Calculated properties

r2SCAN meta-GGA gives V5Ni4Pt [P4/mmm, tetragonal] a calculated energy band gap of 0.00 eV. r2SCAN+rVV10 predicts that Er5C2Br9 [P21/c, monoclinic] has an electron effective mass at 16° from c* of 2.4 mₑ and an electron effective mass along a direction 16° from [100] of 23 mₑ.